First-principles data

crystal; space group; case; method; remark; result
LiBaAgS₂; No. 67; -; r²SCAN shifted to the HSE06 gap; -; "long-wavelength index of refraction 2.35; high-frequency dielectric constant 5.54; refractive index at 589 nm 2.52; double refraction at long wavelengths 0.034; optical birefringence at 589 nm 0.054; E_onset (direct absorption, α = 1/μm) 2.46 eV"
MgSn(BO₃)₂; No. 148; F_O; r²SCAN with HSE06 band edges; -; photoluminescence linewidth at room temperature for recombination of a valence-band hole with the defect in charge state 0 0.85 eV
Li₄Ce₃PaSe₈; No. 166; -; r2SCAN; -; "magnetic polarization J 0.14 T; spin polarization at the Fermi level 97 %"
YCuTe2; P3m1; Zr on Y's site; r²SCAN+rVV10 with HSE06 band edges; -; "zero-phonon transition energy for hole capture by the q = 0 defect 0.68 eV; E_rel (h⁺ capture at q = 0) 0.13 eV; average phonon energy ⟨ħω⟩ for hole trapping at a defect of charge 0 16 meV; lower bound on the Huang–Rhys factor S for hole capture in charge state 0 8.2; classical barrier for nonradiative hole capture in charge state 0 0.56 eV; peak emission energy Eem for hole capture at charge 0 (if radiative) 0.55 eV"
zinc-blende BAs; -; Al hopping between interstitial positions, 1+ charge state; RPA+ on r²SCAN's orbitals; "In r2SCAN a form with the displaced host atom further from the guest, or the host further rearranged, lies up to 0.7 eV below the lowest compact form; this method missed its lab check"; three-dimensional diffusion barrier 0.93 eV
TaGe; No. 71; -; r2SCAN; -; "Drude plasma energy ħΩ_p 2.63 eV; Fermi velocity vF (rms) 4.56 ×10⁵ m/s; product of electrical resistivity ρ and carrier mean free path λ 36.0 ×10⁻¹⁶ Ω m²; minimum plasma frequency 2.41 eV; ωp,max 2.90 eV; ρ × λ (best axis) 30.9 ×10⁻¹⁶ Ω m²"
Ca₅V₃O₁₃; No. 174; -; derived from HSE06, and from the study of self-trapping (r²SCAN+rVV10, with the carrier's self-interaction removed); -; calculated bandgap minus the depth of the self-trapped hole (STH) level 1.68 eV
SrTa₂N₄; No. 63; mobile holes (h⁺); HSE06 + spin-orbit coupling; -; "(S²σ/τ)_max at room temperature 18 ×10¹⁰ W/(m K² s); (S²σ/τ)_max at T = 600 K 40 ×10¹⁰ W/(m K² s); (S²σ/τ)_max at T = 900 K 53 ×10¹⁰ W/(m K² s)"
Ga₂Al₅P₄Bi₃; No. 160; -; optPBE-vdW; -; cell volume per atom 26 Å³ per atom
amorphous Zn32Al31In28Sn9 oxide; -; -; r²SCAN+rVV10; "a learned potential made the glass; this method failed its lab check; its conductivities tend to be low"; "Allen-Feldman thermal conductivity at 100 K 0.399 W/(m K); Allen-Feldman thermal conductivity at 150 K 0.534 W/(m K); Allen-Feldman thermal conductivity at 200 K 0.629 W/(m K); Allen-Feldman thermal conductivity at 250 K 0.697 W/(m K); Allen-Feldman thermal conductivity at 400 K 0.804 W/(m K); Allen-Feldman thermal conductivity at 500 K 0.837 W/(m K)"
BaMnP2O7; P21/c; -; r²SCAN+U; -; "u_rms(Ba) along a at 298 K 0.088 angstrom; rms displacement of Ba along the b axis at 298 K 0.090 angstrom; rms vibrational amplitude of barium in the c direction at 298 K 0.105 angstrom; u_rms(Mn) along a at 298 K 0.094 angstrom; rms displacement of Mn along the b axis at 298 K 0.085 angstrom; rms vibrational amplitude of manganese in the c direction at 298 K 0.107 angstrom"
Ba₈Fe₃N₈; No. 12; -; r2SCAN; -; formation enthalpy -0.7 eV atom⁻¹
LaPd₄Ga₆; No. 187; -; r2SCAN; -; "interband ε2 at 3 eV 10; interband ε2 at 5 eV 7.6"
YZn₃Sb₃; No. 194; -; PBEsol; -; formation enthalpy -0.3 eV atom⁻¹
ErI2Br; C2/m; -; r²SCAN+rVV10; -; "valence band DOS mass 1.1 m0; effective valence band density of states (300 K) 3.1e+19 cm⁻³; VB1–VB2 splitting 0.37 eV"
SiPF; No. 156; -; r²SCAN+rVV10; -; VB1–VB2 splitting 0.00 eV